Calculated properties

Within DFT (PBE), trigonal CoRh (#156) is found to have a conventional cell volume of 76.62 Å³, a number of atoms in the cell of 6 and a volume per atom of 12.77 Å³.